Simulation summary

PbCuTe2O7 [Pbcm, No. 57]
functional: r²SCAN+U
Neel temperature: 8.8 K
mean field temperature: 48 K
Curie Weiss temperature: -55 K
magnon bandwidth: 27 meV
fastest magnon speed: 21 km/s

MgCoCl4·8H2O [P-1, No. 2]
functional: r²SCAN+U+rVV10
Neel temperature: 2.1 K
mean field temperature: 4.4 K
Curie Weiss temperature: -4.6 K
magnon bandwidth: 0.78 meV
fastest magnon speed: 0.66 km/s
slowest magnon speed: 0.21 km/s